Simulation summary

Task: estimate the r2SCAN result for PbGaAlS4 (space group P4/nbm).
Answer: cell volume 329.5 Å³ and number of formula units Z 2

Q: What does PBEsol give for Ti3Sn (space group Cmcm)?
A: The cell volume (Z = 4) is 277.8 Å³.

Q: What does PET-OMat-S (machine-learned potential) give for MoTa5C6 (space group C2/m)?
A: The cell volume (24 atoms) is 266.5 Å³.

Q: What does HSE06 give for Al2PtNi (space group P4/mmm)?
A: The cell volume (4 atoms) is 52.84 Å³.